Computed values

HfPdSi [Pnma]
functional: DFT (r2SCAN)
formation energy relative to the convex hull: 0.0 meV atom⁻¹
atomisation energy per atom: 6.02 eV/atom
density of states at the Fermi level: 0.06 per eV per atom
unenhanced Sommerfeld coefficient γ: 0.42 mJ/(mol K²)
density ρ: 10.81 g/cc
energy of formation including the spin-orbit interaction: -0.978 eV/atom

Remeika phase Ca3Rh4Sn13
functional: DFT (r2SCAN)
formation energy relative to the convex hull: 0.0 meV atom⁻¹
atomisation energy per atom: 4.01 eV/atom
density of states at the Fermi level: 0.48 per eV per atom
unenhanced Sommerfeld coefficient γ: 22.4 mJ/(mol K²)
density ρ: 7.44 g/cc
energy of formation including the spin-orbit interaction: -0.492 eV/atom